First-principles data

[PET-OMat-S (machine-learned potential)] orthorhombic Ag₂In₂GaSn₃ [C222, orthorhombic] (remark: doubtful: it relaxed to a cell whose proportions differ from the given one's by over 8%): unit-cell volume = 384.9 Å³, number of atoms in the cell = 16, volume per atom = 24.06 Å³
[revTPSS] tetragonal ScAg₂Ga₂ [I4/mmm, tetragonal]: unit cell volume (10 atoms) = 180.4 Å³
[r2SCAN] orthorhombic La₂Mg₄IrPd [Amm2, orthorhombic]: volume of the conventional unit cell = 373.0 Å³, number of formula units Z = 2, volume per atom = 23.31 Å³
[r2SCAN] orthorhombic Na₂BO₂(OH) [Pnma, orthorhombic]: volume of the unit cell (Z = 4) = 291.8 Å³, volume per atom = 10.42 Å³
[r2SCAN] orthorhombic Ti₂Pd₅Au [Pbam, orthorhombic]: conventional cell volume (Z = 2) = 242.4 Å³
[GFN1-xTB (tight binding)] monoclinic Ti₄FeS₈ [C2/m, monoclinic] (remark: doubtful: it relaxed to a cell whose proportions differ from the given one's by over 8%): unit cell volume (26 atoms) = 423.1 Å³
[r2SCAN] cubic Y₃PbC [Pm3̄m, cubic]: conventional cell volume (Z = 1) = 118.2 Å³, volume per atom = 23.65 Å³
[PET-MAD-S 1.6 (machine-learned potential)] Ca3In4Al2 [C2/m]: unit cell volume (Z = 2) = 457.1 Å³
[r2SCAN] CoGe2 [Cmce]: cell volume V = 338.9 Å³, number of formula units Z = 8
[MACE-MPA-0 (machine-learned potential)] Sn3GeO8 [Immm]: cell volume V (24 atoms) = 284.0 Å³
[r2SCAN] orthorhombic BaSeBr [Immm, orthorhombic]: volume of the conventional unit cell = 443.8 Å³, number of atoms in the cell = 12
[PBEsol] monoclinic ZnIn₂SeS₃ [Cm, monoclinic]: conventional cell volume (14 atoms) = 338.5 Å³, volume per atom = 24.18 Å³
[optPBE-vdW] tetragonal Na₂TlPSe₄ [I4̄2m, tetragonal]: unit cell volume (16 atoms) = 467.0 Å³
[SevenNet-l3i5 (machine-learned potential)] tetragonal BaPtZnAl₂ [I4mm, tetragonal]: cell volume V (10 atoms) = 223.2 Å³, volume per atom = 22.32 Å³
[PET-OMAD-S (machine-learned potential)] Ag2GeS3 [Cc]: cell volume V (Z = 4) = 516.0 Å³, volume per atom = 21.50 Å³
[r2SCAN] Sc4Sb2AsS [P2/m]: unit-cell volume (Z = 1) = 177.1 Å³
[r²SCAN+rVV10] RbLi2Bi [Pmmn]: unit-cell volume (8 atoms) = 244.9 Å³
[r2SCAN] cubic CuCr₄SnSe₈ [F4̄3m, cubic]: cell volume (56 atoms) = 1225 Å³
[PET-OMAD-S+D3(BJ) (machine-learned potential)] monoclinic KCaBrI₂ [P2₁/m, monoclinic] (remark: doubtful: it relaxed to a cell whose proportions differ from the given one's by over 8%): conventional cell volume = 358.2 Å³, number of atoms in the cell = 10
[r²SCAN+U] trigonal CrRuCl₆ [P3̄1m, trigonal]: volume of the conventional unit cell (Z = 1) = 204.8 Å³
[SevenNet-l3i5 (machine-learned potential)] pyrochlore Sb₂Mn₂O₇ (remark: not the ground state): volume of the conventional unit cell (88 atoms) = 1032 Å³, volume per atom = 11.73 Å³
[r2SCAN] monoclinic Gd₃CoNi [C2/m, monoclinic]: conventional cell volume = 465.6 Å³, number of atoms in the cell = 20
[RPBE] HgTe [F-43m]: cell volume (Z = 4) = 293.9 Å³
[rVV10] tetragonal Ti₂GeAsTe₂ [P4̄m2, tetragonal]: volume of the unit cell (Z = 1) = 134.4 Å³, volume per atom = 22.40 Å³